Simulation summary

crystal & space group & functional & valence spin splitting [meV] & valence spin splitting coefficient α [eV Å] & conduction spin splitting [meV] & conduction spin splitting coefficient α [eV Å] \\
\hline
Fr2AgCl7 & I4/mmm & r2SCAN + spin-orbit coupling & 0.00 & 0.00 & 0.00 & 0.00 \\